Y$_{2}$Zn$_{2}$Pb (space group P4/mbm) | HSEsol | unit-cell volume: 227.0 Å³ | number of formula units Z: 2
Ir2RhAl4 (space group R-3m) | DFT-HSE06 | unit-cell volume (hexagonal axes, Z = 3): 307.6 Å³ | volume per atom: 14.65 Å³
Ra$_{2}$LaI$_{2}$Br$_{5}$ (space group P2$_{1}$/m) | r²SCAN+rVV10 | unit-cell volume (20 atoms): 729.2 Å³
Ag2TeS (space group Pca21) | DFT-PBE | unit-cell volume: 387.5 Å³ | number of formula units Z: 4
PdPtGe$_{2}$S$_{8}$ (space group C2/m) | DFT (LDA) (remark: doubtful: it relaxed to a cell whose proportions differ from the given one's by over 8%) | unit-cell volume (24 atoms): 417.7 Å³
Cs$_{3}$NiGeO$_{5}$ (space group Cc) | r²SCAN+U | unit-cell volume (Z = 4): 894.4 Å³ | volume per atom: 22.36 Å³
Sc$_{2}$Pd$_{2}$AgAu (space group Amm2) | WC | unit-cell volume (12 atoms): 207.0 Å³
TlPuGe$_{2}$Br$_{8}$ (space group P-1) | r²SCAN+rVV10 | unit-cell volume: 409.3 Å³ | number of atoms in the cell: 12
ordered AlAs$_{0.75}$Sb$_{0.25}$ (space group R3m) | DFT (LDA) | unit-cell volume (hexagonal axes): 570.6 Å³ | number of atoms in the cell: 24
Fe2PdNi (space group P3m1) | EAM (force field) | unit-cell volume (4 atoms): 50.04 Å³
Pb$_{3}$BiNiNb$_{3}$O$_{13}$ (space group Cc) | DFT-r2SCAN | unit-cell volume (84 atoms): 1188 Å³
B$_{2}$AsP (space group I-42d) | r²SCAN+rVV10 | unit-cell volume: 201.1 Å³ | number of formula units Z: 4
GeO$_{2}$ (space group P6$_{4}$22) | MACE-MPA-0 (machine-learned potential) | unit-cell volume (Z = 3): 150.9 Å³
Nb3ZnIn2 (space group P4/mmm) | DFT-r2SCAN | unit-cell volume (6 atoms): 109.4 Å³
LaCoPbGeSi (space group Imm2) | DFT-PBEsol | unit-cell volume (Z = 2): 200.2 Å³ | volume per atom: 20.02 Å³
ordered WS$_{0.75}$Se$_{1.25}$ (space group Pm) | DFT (LDA) | unit-cell volume (12 atoms): 224.1 Å³
MgHg$_{4}$Te$_{5}$ (space group R3m) | DFT-r2SCAN | unit-cell volume (hexagonal axes): 1055 Å³ | number of formula units Z: 3
Na$_{2}$PbI$_{4}$ (space group Cmmm) | DFT-r2SCAN | unit-cell volume: 547.7 Å³ | number of atoms in the cell: 14
EuAg$_{5}$ (space group P6/mmm) | DFT-PBE | unit-cell volume: 130.7 Å³ | number of formula units Z: 1
Cu2CdSiS4 (space group I-42m) | DFT-HSE06 | unit-cell volume: 311.0 Å³ | number of formula units Z: 2
CaGe2 (space group P-3m1) | DFT-r2SCAN | unit-cell volume: 69.00 Å³ | number of formula units Z: 1
NaV$_{4}$O$_{8}$ (space group P-1) | r²SCAN+U | unit-cell volume: 579.8 Å³ | number of atoms in the cell: 52
Li$_{6}$AmO$_{6}$ (space group R-3m) | DFT-r2SCAN | unit-cell volume (hexagonal axes): 438.4 Å³ | number of atoms in the cell: 39
Ru$_{16}$Si$_{15}$Te (space group Fm-3m) | DFT-r2SCAN | unit-cell volume: 1629 Å³ | number of formula units Z: 4